Simulation summary

formula, space group, case, method, spin splitting of the conduction band edge (r2SCAN+G0W0) [eV], valence band edge spin splitting (G0W0 on r2SCAN) [eV]
spinel manganese ferrite, Fd-3m, start: r²SCAN, G0W0 from r2SCAN, 2.08, 0.56